r2SCAN+U predicts that Fe3TeO8 (P2) has a mean phonon frequency of 383 cm-1, a Debye temperature of the mean phonon frequency of 735 K, a widest phonon gap of 0 cm-1, a zero point energy of 71.2 meV/atom and an isochoric specific heat at 298 K of 0.527 J/(g K).
r2SCAN+rVV10 gives Ba8PtS3I4 (R-3m, No. 166) an electrons per atom (filled shells, I 5p) of 5.7 and a band centre from the Fermi level (filled shells, I 5p) of -5.39 eV.